{"compound": "Ag2HgSiSTe3", "space_group": "Cm", "method": "r2SCAN+SOC", "cell volume (16 atoms) [Å³]": 469.9, "volume per atom [Å³]": 29.37}